Calculated properties

Compound	Space group	Theory	Average volume per atom [A^3/atom]
Ni2LiO4	I4_1/amd	r2SCAN+U	9